First-principles data

Be(NH3)2F2 (P21/c) by r2SCAN+rVV10 shifted to the HSE06 gap -> n_b(589 nm) 1.45, refractive index at 589 nm in a direction 13° from the a axis 1.45, refractive index at 589 nm at 14° to the c axis 1.47
V4Cr3 (Cm) by DFT-r2SCAN -> vanadium 3d density of states at the Fermi energy per eV per vanadium atom 1.12, chromium 3d density of states at the Fermi energy per eV per chromium atom 0.62
Ti5VCrBi (No. 160) by DFT-r2SCAN -> formation energy per atom 0.0 eV atom⁻¹
Mg2SnGeP4 (No. 82), substitutional vanadium impurity at the tin site, in the growth that favours it most by r2SCAN with HSE06 band edges -> formation energy for E_F in the middle of the band gap 1.69 eV
C14H18Cl2N2Pd (P-1) by r2SCAN+rVV10 -> average electron effective mass 12.00 m_e
HgCdSe2 (No. 31) by r2SCAN+rVV10 -> average electron effective mass 0.03 m_e
CaAl2S4 (calcium thioaluminate) (No. 70), at 600 K by DFT-r2SCAN -> κ-weighted median phonon group velocity for transport along the least conductive direction 2.4 km s⁻¹, median lifetime of heat-carrying phonons along the direction of lowest thermal conductivity 3.4 ps
SrMgB2O5 (No. 14), valence-band holes by r2SCAN+SOC (remark: The holes are so heavy that they may hop rather than move in bands, which the calculation assumes) -> maximum PF/τ at 900 K 15 ×10¹⁰ W/(m K² s)
Th6TcIn2 (No. 189) by DFT-r2SCAN -> Th 6d electron count per atom (filled states) 2.9, Th 6d-band center vs. E_F (occupied states) -1.58 eV, Th 5f electron count per atom (filled states) 0.4, Th 5f-band center vs. E_F (occupied states) -1.03 eV, Tc 4d electron count per atom (filled states) 6.1, Tc 4d-band center vs. E_F (occupied states) -1.95 eV
TiOsP (No. 189) by DFT-r2SCAN -> distance between the nearest osmium and phosphorus atoms 2.37 Å, distance between the nearest titanium and phosphorus atoms 2.60 Å
Zn3PdAg (No. 15) by DFT-PBEsol -> lowest optical phonon frequency at Γ (imaginary shown as negative) 48.05 cm^-1
Ba3InCl3F6 (No. 176) by DFT-r2SCAN -> first moment of the normalized barium partial phonon density of states 97 cm^-1, first moment of the normalized indium partial phonon density of states 176 cm^-1, first moment of the normalized chlorine partial phonon density of states 143 cm^-1, first moment of the normalized fluorine partial phonon density of states 262 cm^-1
Y2AlSi3 (No. 69) by DFT-r2SCAN -> imaginary part of the interband dielectric function at 0.5 eV 53, imaginary part of the interband dielectric function at 0.75 eV 45, imaginary part of the interband dielectric function at 1 eV 37, imaginary part of the interband dielectric function at 1.25 eV 32, imaginary part of the interband dielectric function at 1.5 eV 31, imaginary part of the interband dielectric function at 2 eV 23
ZrRuI6 (No. 157) by r2SCAN+rVV10 -> c_V(298 K) 0.203 kJ/(kg K)
As3Se2 (No. 166), neutral vacancy on the selenium sublattice (V_Se), 35-atom cell by r2SCAN+D3(BJ) -> density of states within about 0.4 eV of the Fermi energy 0.337 states/eV per atom
Ba2MgB6O12 (R-3), K on Ba's site by r2SCAN with HSE06 band edges (remark: further charges may be stable) -> no-phonon line energy for electron trapping by the defect in charge state 0 5.52 eV, relaxation energy for electron capture in charge state 0 1.32 eV, average vibrational quantum for electron capture by a centre of charge 0 112 meV, classical electron capture barrier ΔE_b (initial charge 0) 3.34 eV, luminescence peak if a centre of charge 0 captures an electron radiatively 4.20 eV, spectral width of the emission at T = 300 K (e⁻ capture, initial q = 0) 0.92 eV
Cs4SiTe4 (No. 215), (100) face by r2SCAN+rVV10 -> surface formation energy 0.1 J/m2
La3CrC3 (No. 63) by DFT-r2SCAN -> distance between the nearest chromium and carbon atoms 1.82 Å, distance between the nearest lanthanum and carbon atoms 2.59 Å
Si (111) contacted by TiSi, with Ca segregated at the interface by r2SCAN with HSE06 band edges (remark: this method failed its lab check) -> n-type barrier height 0.46 eV, p-type barrier height 0.66 eV
RhPtZnAl (No. 216) by DFT-r2SCAN -> distance between the nearest platinum and zinc atoms 2.61 Å, distance between the nearest rhodium and aluminum atoms 2.61 Å, distance between the nearest rhodium and zinc atoms 2.61 Å
Ba2Ga2Al2Se5S3 (P1) by DFT-r2SCAN -> volume per atom 28 A^3/atom
Rh2HfGa (No. 139) by DFT-r2SCAN -> reflectance dip wavelength 580 nm, reflectance at the dip minimum 44 %
Li2CuSb (P63/mmc) by Boltzmann equation in r2SCAN (remark: without scattering by electrons; metallic, and in good metals electrons carry most of the heat; the lattice part leaves out scattering by electrons, so may be too high) -> max/min LTC anisotropy at 300 K (DFT-r2SCAN + BTE) 2.07, lowest directional κ_L at 300 K (r2SCAN, phonon BTE) 2.63 W/mK, orientation-averaged phonon thermal conductivity at 300 K from r²SCAN Boltzmann transport calculations 4.51 W/mK
Sc6IrAl5 (No. 65) by DFT-r2SCAN -> scandium 3d density of states at the Fermi energy per eV per scandium atom 0.40, iridium 5d density of states at the Fermi energy per eV per iridium atom 0.39, aluminum 3p density of states at the Fermi energy per eV per aluminum atom 0.10
Zr2WSi2 (No. 127) by DFT-r2SCAN -> density of states at the Fermi level 0.28 per eV per atom
HfZrO4 (HZO) (No. 7), aluminum-yttrium pair (Al_Zr–Y_Hf), an ordered alloy by DFT-r2SCAN -> metastable trap level E_t − E_v (-1/0) 0.68 eV, metastable trap level E_t − E_v (-2/-1) 0.56 eV
hexagonal C (0001)/rhombohedral NiBr2 (0001) by r2SCAN+rVV10 -> shortest interfacial contact distance 3.46 Å, dipole potential step across the interface -0.75 eV
Cs4CaNi3F12 (No. 166) by DFT-HSE06 -> size of the largest magnetic moment inside any nickel atomic sphere 1.76 μ_B
RaCe2VO5 (No. 71) by r2SCAN+U -> O 2p electron count per atom (filled states) 4.9, occupied O 2p band centre relative to the VBM -4.45 eV
V5Ru6In (No. 71) by DFT-r2SCAN -> volume per atom 14 A^3/atom
In3Al2Sb5 (No. 119) by PET-OMat-S (machine-learned potential) -> volume per atom 34 A^3/atom
LaSH (No. 194) by DFT-HSE06 -> average electron effective mass 0.37 m_e